Simulation summary

Task: estimate the DFT-r2SCAN result for cubic Ti2CrIr (space group Fm-3m).
Answer: volume of the unit cell (16 atoms) 230.8 Å³

Task: estimate the PET-OMat-S (machine-learned potential) result for tetragonal Pd3Ag2Cu7 (space group P-4m2).
Answer: volume of the unit cell (12 atoms) 164.7 Å³